Computed values

| Compound | Symmetry | Case | Method | Shear modulus [GPa] | Young's modulus E [GPa] |
|---|---|---|---|---|---|
| Ti2BS | P6_3/mmc | - | GGA-PBE | 115 | 276 |
| CdPa2O6 | I4_1/amd | - | r²SCAN | 22 | 62 |
| L21 Ni2NbAl | - | - | GGA-PBE | 53 | 145 |
| Hf2MoHg | Fm-3m | without spin polarization | r²SCAN | 50 | 136 |
| Th2NiPt | Amm2 | - | r²SCAN | 24 | 68 |
| EuIr2P2 | P3_221 | - | r²SCAN | 55 | 146 |
| LuTiBi | I4/mmm | - | r²SCAN | 37 | 94 |
| Heusler Au2ZrIn | Fm-3m | - | r²SCAN | 26 | 74 |
| NaMoReO6 | F-43m | - | GGA-PBE | 113 | 289 |
| KBaRe2O6 | P4/mmm | - | r²SCAN | 104 | 267 |
| NbNi2Be3 | P6/mmm | - | r²SCAN | 119 | 294 |
| NbMoN2 | P6_3/mmc | - | r²SCAN | 241.5 | 589 |
| YbHBr | P4/nmm | - | r²SCAN | 17.9 | 43 |
| Cr2VN3 | R-3m | - | GGA-PBE | 220 | 543 |
| Ti3ZnGa2Al4 | Cmmm | - | r²SCAN | 81 | 198 |
| Nb2Ni2In | P42/mnm | no spin | r²SCAN | 85 | 222 |